Sc3Ir [Pnma] by r2SCAN => magnetic moment 0.00 μB/formula unit
Tl$_3$CoBr$_6$ [Cmc2$_1$, orthorhombic] by r2SCAN+U+rVV10 => net moment 2.34 μB/formula unit
MnCrO$_2$(OH)$_2$ [Cc, monoclinic] by PBE+U => magnetic moment 1.00 μB/formula unit
Ca5Pm7Tl2Sn2N4 [P2/m] by r2SCAN (remark: 4f moments left out) => magnetic moment 0.00 μB/formula unit
eskolaite (chromia) by HSE06 => total spin moment per formula unit 0.00 μB
NaCrHfO$_4$ [Pmc2$_1$, orthorhombic] by PBE+U (remark: another spin order may be lower) => magnetic moment 3.00 μB per formula unit
Ti$_2$Ge [P6$_3$/mmc, hexagonal] by rev-vdW-DF2 => magnetic moment 0.00 μB per formula unit
CaY$_2$Ag$_2$O$_5$ [P2$_1$/m, monoclinic] by r2SCAN => total magnetic moment 0.00 μB/formula unit
KIr6GeAs3 [P-6m2] by r2SCAN => net magnetic moment 0.00 μB/formula unit
CuMnOSe [P2/c, monoclinic] by r2SCAN+rVV10 => net moment per formula unit 0.00 μB
MgAu2SnSe4 [I-4] by r2SCAN+rVV10 => magnetic moment per formula unit 0.00 μB
HfZr$_2$Fe$_6$Al$_3$ [Immm, orthorhombic] by OFR2 (remark: another spin order may be lower) => magnetic moment 2.68 μB per formula unit
RbNi$_5$As$_3$ [Cmcm, orthorhombic] by r2SCAN => net magnetisation per formula unit 0.00 μ_B
Fe$_2$Rh$_4$SnPb [Cmmm, orthorhombic] by GAM (remark: another spin order may be lower) => total magnetic moment 8.12 μB/formula unit
Eu$_2$NiIn$_8$ [P4/mmm, tetragonal] by PBE+U => total spin moment 0.00 μB/formula unit
AgFe$_2$GaTe$_4$ [P1, triclinic] by BEEF-vdW (remark: not the ground state) => total spin moment 6.43 μB per formula unit